Simulation summary

Zr2Pt2GaSb (I-42d), at 4 GPa | PET-MAD-S 1.6 (machine-learned potential) (remark: without LO-TO splitting) | maximum zone-center phonon frequency (no LO-TO splitting): 237 cm-1
InZnZr2 (P4/mmm) | r2SCAN | average interband dielectric loss factor ε″ over the 800–2500 nm band: 34
BiLi4S8Y3 (R-3m) | r2SCAN | E_above_hull: 3 meV/atom | atomisation energy per atom: 4.59 eV per atom | theoretical density: 3.80 g/cm^3 | energy of formation including the spin-orbit interaction: -1.778 eV per atom
AsCl6KTl2 (R-3) | r2SCAN+rVV10 | As 4s-band center vs. VBM (occupied states): -8.91 eV | As 4p orbital occupancy per atom: 2.2 | Cl 3p orbital occupancy per atom: 5.4 | Cl 3p-band center vs. VBM (occupied states): -1.99 eV
C4K3N4O2Tc (P-1) | HSE06 | calculated band gap: 3.90 eV
Ba2O5Re (Pnma) | r2SCAN | Ba 5p orbital occupancy per atom: 5.9 | Ba 5p-band center vs. VBM (occupied states): -13.16 eV | Re 5d orbital occupancy per atom: 4.0 | Re 5d-band center vs. VBM (occupied states): -6.36 eV | O 2p orbital occupancy per atom: 5.0 | O 2p-band center vs. VBM (occupied states): -4.60 eV
CoSiO3 (Pbca) | r2SCAN+U | single-axis rms displacement u_rms (Co, 298 K): 0.076 Å | single-axis rms displacement u_rms (Si, 298 K): 0.063 Å | single-axis rms displacement u_rms (O, 298 K): 0.080 Å
Ca3Rh (Cmcm) | r2SCAN+rVV10 | bare intraband plasma frequency ħω_p: 3.31 eV | minimum unscreened plasma energy over polarizations: 3.07 eV | energy of the lowest plasmon mode: 9.55 eV | negative of the ratio of the real to the imaginary part of the permittivity at 633 nm: 0.44 | solar-weighted absorptance of an optically thick sample: 41 % | T_vis of a 10 nm film: 39 %
Ti3AlC (Pm-3m) | LDA | wavenumber of the lowest-lying optical phonon at the Brillouin zone centre (negative if imaginary): 226.3 cm-1
nickel niobate (Pbcn) | r2SCAN+U | electron band mass: 2.60 m0
SbI3 (P-31m), on the lattice of RuI3 | HSE06 | calculated band gap: 1.45 eV; vs measured: unstrained SbI3 (R-3): band gap = 2.2 eV
Co3P4Si2 (P21/c), (102) face | r2SCAN | WF: 5.07 eV
CaF6SnV (P-31c) | r2SCAN with spin–orbit coupling | spin magnetization μ₀M: 0.25 T
C7H14CuN4S2 (P21) | r2SCAN+rVV10 shifted to the HSE06 gap | n∞: 1.77 | high-frequency dielectric constant: 3.13 | n(589 nm): 1.81 | long-wavelength birefringence: 0.253 | birefringence at 589 nm: 0.294 | Vd: 20
dicalcium silicide (P4/nmm), (101) face | r2SCAN | surface ionisation energy: 2.42 eV
GeN4SnZn2 (Pmn21) | HSE06 | calculated minimum direct band gap: 1.97 eV | calculated band gap including spin-orbit coupling: 1.97 eV
B4CuO10Sc2 (P21/c) | r2SCAN | single-axis rms displacement u_rms (Cu, 298 K): 0.066 Å | single-axis rms displacement u_rms (Sc, 298 K): 0.063 Å | single-axis rms displacement u_rms (B, 298 K): 0.059 Å | single-axis rms displacement u_rms (O, 298 K): 0.065 Å
Ga2In2PSb3 (R3m) | PBEsol | elastic tensor component C33: 103.4 GPa | elastic tensor component C44: 23.57 GPa | νH: 0.278 | empirically estimated Vickers hardness: 4.063 GPa | longitudinal wave velocity of the polycrystalline aggregate: 4.007 km s⁻¹ | polycrystalline shear wave velocity: 2.222 km s⁻¹
MgTe2Zn (Pmc21) | r2SCAN (remark: without LO-TO splitting) | maximum zone-center phonon frequency (no LO-TO splitting): 260 cm-1
TaV2N (C2/m) | r2SCAN | Ta-site Vzz: -6.29 ×10²¹ V/m² | quadrupole asymmetry parameter for tantalum: 0.75 | unsigned quadrupole coupling constant (QCC) of Ta: 482 MHz | highest Ta NQR frequency: 97.1 MHz | V-site Vzz: -2.79 ×10²¹ V/m² | quadrupole asymmetry parameter for vanadium: 0.45
InGaP2(100) (P-4m2) [zincblende (110)] on CdSiAs2(110) (I-42d) | r2SCAN+rVV10 with dielectric-dependent hybrid r2SCAN band edges (remark: not checked against measurements) | valence band step from the substrate to the film: -0.20 eV | conduction band step from the substrate to the film: 0.15 eV
Mo2PtTi3 (Cmmm), (010) face, 19.9 Å thick film | EAM (force field) | γ_surf: 1.73 J m⁻²
PbGe(PO4)2 (C2/c), holes | HSE06 with spin–orbit coupling | Seebeck coefficient (1e+18 cm⁻³ doping, 300 K): 646 μV/K | Seebeck coefficient (1e+19 cm⁻³ doping, 300 K): 449 μV/K | Seebeck coefficient (1e+20 cm⁻³ doping, 300 K): 261 μV/K | Seebeck coefficient (1e+21 cm⁻³ doping, 300 K): 115 μV/K
TlAgUS3 (Cmcm) | r2SCAN+rVV10 | magnetization M: 0.33 μB per atom